| Compound | Symmetry | System | Functional | Remark | Mean electron effective mass [electron masses] |
|---|---|---|---|---|---|
| CaBeZr2N4 | Cmcm | - | DFT (r2SCAN) | - | 0.38 |
| CdIBr₂ | P1̄, #2 | - | r2SCAN+rVV10 | - | 0.87 |
| In2HfBr6 | R-3 | - | r2SCAN+rVV10 | - | 2.20 |
| B₃PAsSb | P3m1, #156 | - | PBEsol+D3(BJ) | - | 0.30 |
| MoO₃ | P6₃, #173 | - | DFT (PBEsol) | - | 1.07 |
| Li₂AgSbS₄ | I4̄, #82 | - | DFT (r2SCAN) | - | 0.56 |
| CuI2Cl | P21/m | - | r2SCAN+rVV10 | - | 2.00 |
| ordered GaSe₀.₇₅S₀.₂₅ | C2/m, #12 | nanosheet, 1 monolayer | r2SCAN+D3(BJ) | - | 0.28 |
| Pb₂Cu(BO₃)₂ | P2₁/c, #14 | - | DFT (r2SCAN) | - | 6.30 |
| LaGaTe₂ | R3̄m, #166 | - | r2SCAN+rVV10 | - | 0.53 |
| In(HF₂)F₂ | C2/c, #15 | - | r2SCAN+rVV10 | - | 0.56 |
| delafossite CuAlO₂ | R3̄m, #166 | ε_[0001] = +2%, uniaxial | hybrid DFT (HSE06) | - | 0.64 |
| Cs3Au3As2 | R-3m | - | r2SCAN+rVV10 | - | 0.55 |
| Ca₂B₂O₅ | P2₁/c, #14 | - | DFT (r2SCAN) | - | 0.56 |
| C₂Br₆Zn | P2₁/c, #14 | under an applied pressure of 2 GPa | HLE17 | - | 1.20 |
| PbLaS₂F | P4/nmm, #129 | - | r2SCAN+SOC | doubtful: the gap is so narrow that the bands may be inverted | 0.49 |